PET-OMAD-S (machine-learned potential) predicts that ZrTiSi2 (Pmn21) has a volume of the conventional unit cell of 127.2 Å³ and a number of formula units Z of 2.

r²SCAN+D4 predicts that wurtzite zinc(II) oxide (P63mc) has a unit-cell volume of 46.82 Å³ and a number of formula units Z of 2.

hybrid DFT (HSE06) gives Sr2GaOsO6 (R-3) a volume of the unit cell (hexagonal axes) of 1429 Å³ and a number of atoms in the cell of 120.

DFT-PBE predicts that hcp titanium has a unit cell volume (2 atoms) of 34.61 Å³ and a volume per atom of 17.31 Å³.